At the r²SCAN+SOC level, PdTeI2 (P-1) (remark: The undoped crystal's own electrons and holes change the coefficient by 10 μV/K or more up to 10¹⁸ per cm³ at 300 K, up to 10²⁰ at 600 K and up to 10²⁰ at 900 K, and the second set's often at heavier doping and lower temperature too. Those values, of which some even have their sign reversed, hang on the gap, and on giving electrons and holes the same relaxation time. r2SCAN usually makes a gap too narrow. HSE06 gives these bands a gap of 0.49 eV) shows an intrinsic thermopower along the third most conductive direction at 300 K of -76 μV K⁻¹, an intrinsic thermopower along the third most conductive direction at 600 K of -68 μV K⁻¹ and an intrinsic thermopower along the third most conductive direction at 900 K of -79 μV K⁻¹.

At the r²SCAN+rVV10 level, Ag3OsBr2Cl6 (C2/m) shows an E_above_hull of 6 meV per atom, a crystal binding energy relative to isolated atoms of 3.02 eV/atom, a volumetric mass density of 5.11 g/cc and a spin-orbit-corrected formation energy per atom of -0.608 eV/atom.

According to r2SCAN, HfSeH2 (R3m) (-2.25% biaxial strain in the (0001) plane, other dimensions held) (remark: without LO-TO splitting) has a top zone-centre optical mode of 1501 cm-1.

According to r2SCAN, Ta2NbGe (Cmcm) has a reflectivity at 450 nm of 53 %, a reflectivity at 550 nm of 52 %, a reflectivity at 633 nm of 54 % and a reflectivity at 650 nm of 55 %.

According to r²SCAN+rVV10, Pnma YF3(010) grown on Pnnm In4Te3(010) has a work of separation W_sep of 0.21 J m-2, a closest atomic contact across the interface of 2.60 Å and an interface dipole (ID) of -0.03 eV.

According to r²SCAN+rVV10, Mo(110) on top of Al-terminated LiAlO2(101) (remark: this method failed a lab check: a work of adhesion's change between two substrates) has a work of separation W_sep of 2.14 J m-2, a work of adhesion (limited to the metal's work of cohesion) of 2.14 J m-2 and an equilibrium contact angle of 111 degrees.

According to HSE06+D3, bismuth zinc oxyborate (Pba2) has a single-crystal elastic constant C33 of 192 GPa, a single-crystal elastic constant C44 of 62.9 GPa and a single-crystal elastic constant C66 of 50.9 GPa.

At the HSE06 level, CuAs2O6 (C2/m) shows a highest Γ-point phonon frequency without LO–TO splitting (HSE06) of 776 cm-1, a HSE06-calculated scattering efficiency S of the strongest Raman band above 50 cm⁻¹ of 156.5 10⁻⁹ per cm and steradian, a total Raman scattering efficiency above 50 cm⁻¹ (HSE06, LO modes excluded) of 376.7 10⁻⁹ per cm and steradian, a fraction of the total integrated Raman intensity in the strongest peak (HSE06) of 42 % and a position of the strongest Raman peak (HSE06) of 758 cm-1.

According to r²SCAN+rVV10, ZnMnCr4Te8 (F-43m) has an E_above_hull of 0.0 meV per atom, a crystal binding energy relative to isolated atoms of 3.36 eV/atom, a volumetric mass density of 6.04 g/cc and a spin-orbit-corrected formation energy per atom of -0.479 eV/atom.

According to HSE06+SOC, In0.5625Ga0.4375P0.9375Sb0.0625/In0.75Ga0.25P0.75Sb0.25 on AlP0.5Sb0.5(001) has a conduction band lineup (In0.75Ga0.25P0.75Sb0.25 measured from In0.5625Ga0.4375P0.9375Sb0.0625) of -0.168 eV, a valence band lineup (In0.5625Ga0.4375P0.9375Sb0.0625 measured from In0.75Ga0.25P0.75Sb0.25) of -0.392 eV, a calculated bandgap of In0.5625Ga0.4375P0.9375Sb0.0625 of 1.399 eV and a calculated bandgap of In0.75Ga0.25P0.75Sb0.25 of 0.840 eV.

At the r2SCAN level, Ag3AuZn (C2/m) shows an ω_p of 7.36 eV, a Fermi velocity v_F (rms) of 11.7 ×10⁵ m/s, a ρλ of 11.1 ×10⁻¹⁶ Ω m², a lowest Drude plasma frequency of 6.89 eV, a max. plasma freq. of 7.68 eV and a resistivity scaling figure of merit ρλ for the best axis of 10.4 ×10⁻¹⁶ Ω m².

According to r2SCAN, Pt4BaP6 (C2/c) has a Ba-site V_zz of -4.81 ×10²¹ V/m², an EFG asymmetry parameter η at the Ba site of 0.41, a size of the Ba NMR quadrupolar coupling C_Q of 27.4 MHz and a position of the highest-frequency peak in the barium NQR spectrum of 14.1 MHz.

According to r2SCAN, AlNi2Y2 (Cmmm) has a V/N of 19.2 Å^3/atom.

At the r²SCAN+U shifted to the HSE06 gap level, AlMnCoO4 (P4_122) shows a real part of the refractive index at 589 nm with the electric field perpendicular to c of 2.21 and an index of refraction along c at a wavelength of 589 nm of 2.20.

According to r2SCAN, BaPd4In6 (P-6m2) has a Ba-site V_zz of -5.15 ×10²¹ V/m², an EFG asymmetry parameter η at the Ba site of 0.00, a size of the Ba NMR quadrupolar coupling C_Q of 29.4 MHz and a position of the highest-frequency peak in the barium NQR spectrum of 14.7 MHz.

At the r2SCAN level, ZnIr2Ge (P4/mmm) shows a V/N of 13.8 Å^3/atom.

According to r²SCAN+U, FeCaO2Cl (C2/m) (T/K = 600) has a cutoff frequency for 50% of the phonon heat transport of 68 cm-1 and a cutoff frequency for 90% of the phonon heat transport of 270 cm-1.

According to r2SCAN, Cu3BiBa2O6 (P4/mmm) has a rigidity modulus of 43.4 GPa, a Young's modulus E of 114 GPa, a Poisson's ratio ν of 0.31, a volumetric mass density of 7.06 g/cc, a bulk modulus under hydrostatic loading of 94.1 GPa and an elastic anisotropy index Aᵁ of 1.2.

According to PBEsol, a (100) slab of CoRh2Fe (I-4m2) (film thickness 3.6 Å) has a mean density of states in a window of roughly ±0.2 eV centred on E_F of 1.624 states/eV per atom, a spin polarization around the Fermi energy of -27.94 % and a maximum spin magnetic moment on a single atom of 3.093 Bohr magnetons.

According to HSEsol, cesium tetrafluoromanganate(II) (I4/mmm) has a bulk modulus B of 38 GPa.

At the r²SCAN+SOC level, TcAg2FCl5 (I4mm) shows a V/N of 23.4 Å^3/atom.

According to r2SCAN, LiSiBO4 (I-4) (at 300 K) has a lattice thermal conductivity of 28 W/mK, a lattice thermal conductivity without isotope scattering of 29 W/mK, a lattice thermal conductivity at a grain size of 100 nm of 17 W/mK, a lattice thermal diffusivity α_L of 11 mm²/s, a volumetric heat capacity at constant volume of 2.49 MJ/(m³ K) and a heat-capacity-weighted anharmonic linewidth (% of frequency) of 0.83.

According to r2SCAN, LaInAs2O8 (I-4) (T/K = 300) has a frequency ω at which the normalized cumulative κ_L of 100 nm grains reaches 50% of 77 cm-1 and a frequency ω at which the normalized cumulative κ_L of 100 nm grains reaches 90% of 335 cm-1.

According to r2SCAN, KLaSi(CN2)4 (P21212) has an E_above_hull of 27 meV per atom, a crystal binding energy relative to isolated atoms of 5.83 eV/atom and a volumetric mass density of 2.44 g/cc.